DFT results

r2SCAN run on orthorhombic Co2 Ga1 Gd1 (Pmma) finished: E_f = -0.3 eV/atom
r2SCAN run on rhombohedral Ca1 Se1 Te1 Y1 (R3m), (11-20) face, t_film = 6.3 Å finished: γ_surf = 0.8 J m-2
r2SCAN+U run on triclinic Fe4 Mg1 O36 P12 (P1) finished: modulus of elasticity in shear = 41.0 GPa, modulus of elasticity in tension = 105 GPa, Poisson ratio (ν) = 0.29, density = 3.18 g/cc, B = 82.2 GPa, universal anisotropy index A^U = 0.26
Boltzmann equation in r2SCAN+rVV10 run on orthorhombic Hf2 N2 S1 (Immm) finished: ratio of coherence conductivity κc to total lattice thermal conductivity κL at 300 K (BTE with the r2SCAN functional) = 0.75 %, max-to-min anisotropy ratio of the phonon thermal conductivity at 300 K from r²SCAN BTE calculations = 2.32, smallest principal value of the lattice thermal conductivity tensor at 300 K from the Boltzmann transport equation with r²SCAN = 8.41 W m-1 K-1, average phonon broadening relative to mode frequency at 300 K from the BTE with the r2SCAN functional = 1.61 %, average lattice thermal conductivity at 300 K from the Boltzmann transport equation with r2SCAN = 15.31 W m-1 K-1
r2SCAN+rVV10 shifted to the HSE06 gap run on monoclinic C12H8N2O4S2 (C2/c) finished: direct absorption onset at α = 1 μm⁻¹ = 3.16 eV, theoretical absorption edge offset above Eg = 0.02 eV, direct absorption onset at α = 10 μm⁻¹ = 3.19 eV, optical absorption coefficient for vertical transitions at a wavelength of 589 nm = 0.00 per μm, ideal solar cell efficiency η (thickness L = 0.5 μm, direct absorption) = 3.0 %
r2SCAN run on tetragonal Co1 In5 Nd1 (P4/mmm) finished: average Bader volume of Nd = 20.9 Å3, average Bader volume of Co = 16.0 Å3, average Bader volume of In = 24.4 Å3
r2SCAN run on YBi2TaO7 (Imma) finished: E_hull = 76 meV per atom, atomization energy per atom = 5.77 eV/atom, density = 8.43 g/cc, E_form (SOC) = -2.355 eV/atom
HSEsol run on RbPaS3 (Cmcm) finished: theoretical minimum direct band gap = 2.67 eV, bandgap calculated with spin–orbit coupling (SOC) = 2.50 eV, density = 4.95 g/cc, energy above the convex hull of competing phases = 14 meV per atom